LiInSnF6 [P-31c, trigonal] by r2SCAN -> formation energy -2.71 eV/atom